Simulation summary

crystal & space group & method & remark & result \\
\hline
Br & P21/c, monoclinic & PET-MAD-S 1.6+D3(BJ) (machine-learned potential) & doubtful: it relaxed to a cell whose proportions differ from the given one's by over 8% & cell volume 128.4 Å³; number of atoms in the cell 4 \\
Co3Mn2Pd2Ni & P-4m2 & DFT (r2SCAN) & - & cell volume (8 atoms) 104.0 Å³ \\